{"compound": "Br6 Ca1 K2 Sn1", "space_group": "#146", "method": "r2SCAN with spin–orbit coupling", "SOC-induced valence-band spin splitting [meV]": 0.00, "spin-splitting parameter α of the valence band [eV Å]": 0.07, "spin-splitting energy ΔE (CB) [meV]": 32, "k-linear conduction-band spin-splitting coefficient [eV Å]": 0.25}
{"compound": "Y3Mg3Zn2Al", "space_group": "P-62m", "method": "r²SCAN", "formation energy from the elements [eV per atom]": -0.30}
{"compound": "Eu4 O5 Sr1", "space_group": "#87", "method": "r²SCAN", "remark": "100% if the elements aren't told apart", "relative area of the most exposed facet family in the Wulff construction [%]": 67}
{"compound": "zinc-blende GaAs", "system": "Cu–C defect pair (Cu(Ga)–C(As))", "method": "HSE06", "pair binding energy (positive if bound) for Fermi level in the middle of the gap [eV]": -0.73, "pair binding energy (positive if bound) for Fermi level at the conduction band minimum [eV]": -0.87}
{"compound": "BiRuO4", "space_group": "P-1", "method": "r²SCAN", "volume per atom [A^3/atom]": 12.6}
{"compound": "Ag2 Ga2 S1 Se3", "space_group": "#5", "system": "(001)-plane biaxial strain: +1.6%", "method": "r²SCAN", "energy relative to the unstrained structure [meV per atom]": 2.897, "average in-plane normal stress (+ tensile, − compressive) [GPa]": 1.231}
{"compound": "Ba2RhNpS6", "space_group": "C2/m", "method": "r²SCAN", "on-site magnetic moment m_Np [μ_B]": 2.33}
{"compound": "La2Po3", "space_group": "R-3m", "method": "r²SCAN", "net magnetization [μB/atom]": 0.00}
{"compound": "C1 Ti1 W1", "space_group": "#14", "method": "r²SCAN", "absorptive part ε2 of the interband dielectric function averaged from 800 to 2500 nm": 40}
{"compound": "Ca1 Fe2 O8 P2", "space_group": "#15", "method": "r2SCAN+U", "energy above the hull (EAH) [meV per atom]": 6, "mass density [g/cm3]": 3.54}
{"compound": "C3 Nb4 Sb3 Ti2", "space_group": "#15", "method": "r²SCAN", "D(EF) with spin-orbit interaction [per eV per atom]": 0.32}
{"compound": "RhO2", "space_group": "P42/mnm", "method": "r²SCAN", "remark": "metallic, and in good metals electrons carry most of the heat", "electronic thermal conductivity at 300 K from the Wiedemann–Franz law (PBEsol) [W/m·K]": 70, "bulk modulus divided by modulus of rigidity": 2.92, "longitudinal sound velocity [km s⁻¹]": 7.21, "sound velocity vT (shear mode) [km s⁻¹]": 3.50, "average sound speed v_avg [km s⁻¹]": 3.93, "Debye temperature [K]": 536, "lower limit of lattice thermal conductivity [W/m·K]": 1.7}
{"compound": "Al1 As1 Ca1 O1", "space_group": "#186", "method": "r²SCAN", "remark": "signs depend on the cell's orientation", "linear electro-optic coefficient r13 [pm/V]": 1.48, "linear electro-optic coefficient r51 [pm/V]": 1.17, "linear electro-optic coefficient r33 [pm/V]": -0.12}
{"compound": "Cl5 Rb2 Tl2", "space_group": "#46", "method": "r2SCAN+rVV10", "EF-referenced center of mass of the occupied Cl 3p partial DOS [eV]": -3.04}
{"compound": "Cd4 Cu1 La2 Ni1", "space_group": "#38", "method": "r²SCAN", "principal EFG component Vzz at the Ni site [×10²¹ V/m²]": 9.10, "quadrupole asymmetry parameter for nickel": 0.19, "magnitude of CQ(Ni) [MHz]": 35.6, "highest nuclear quadrupole resonance frequency of nickel [MHz]": 17.9, "principal EFG component Vzz at the Cu site [×10²¹ V/m²]": 7.59, "quadrupole asymmetry parameter for copper": 0.15}
{"compound": "C₁₁H₁₃ClN₂O₂", "space_group": "#4", "system": "vacant N site (Va(N))", "method": "HSE06", "trap level Et − Ev (0/-1) [eV]": 3.12, "trap depth Ec − Et (0/-1) [eV]": 1.05}
{"compound": "Ir1 Ta3 Zr2", "space_group": "#194", "method": "r²SCAN", "formation energy from the elements [eV per atom]": -0.42}
{"compound": "(0001) Zn3 Zr1 surface", "space_group": "#194", "system": "10.8-Å-thick slab", "method": "HISS", "work function [eV]": 3.82}
{"compound": "Ba1 Ge1 Y1", "space_group": "#129", "method": "r²SCAN", "formation energy from the elements [eV per atom]": -0.68}
{"compound": "Ba1 Mg2 Pb3 S6", "space_group": "#12", "method": "r²SCAN", "lowest zone-center optical phonon frequency (negative if imaginary) [1/cm]": -50.51, "average ε∞": 7.463, "long-wavelength index of refraction (isotropic average)": 2.732}
{"compound": "Mg4 Rh5 W1", "space_group": "#123", "method": "r²SCAN", "remark": "metallic, and in good metals electrons carry most of the heat", "bulk modulus divided by modulus of rigidity": 2.23, "longitudinal sound velocity [km s⁻¹]": 5.06, "sound velocity vT (shear mode) [km s⁻¹]": 2.68, "average sound speed v_avg [km s⁻¹]": 3.00, "Debye temperature [K]": 364, "lower limit of lattice thermal conductivity [W/m·K]": 0.97}
{"compound": "CaAgTaS4", "space_group": "Cmcm", "method": "r2SCAN+rVV10", "vibrational Helmholtz free energy at 50 K [meV per atom]": 34, "vibrational Helmholtz free energy at 100 K [meV per atom]": 29, "vibrational Helmholtz free energy at 200 K [meV per atom]": 7, "vibrational Helmholtz free energy at 298 K [meV per atom]": -25, "vibrational Helmholtz free energy at 600 K [meV per atom]": -164, "vibrational Helmholtz free energy at 1000 K [meV per atom]": -407}
{"compound": "Mn2Ru3Ga", "space_group": "Cmmm", "method": "r²SCAN", "fractional change in magnetic moment per fractional change in volume": 0.98, "bulk modulus (K) [GPa]": 213}
{"compound": "Fe1 Pt1 Sb2 Ti2", "space_group": "#122", "system": "H interstitial defect (Hᵢ)", "method": "r2SCAN with HSE06 band edges", "trap level Et − Ev (+1/-1) [eV]": 1.22, "trap depth Ec − Et (+1/-1) [eV]": 0.37}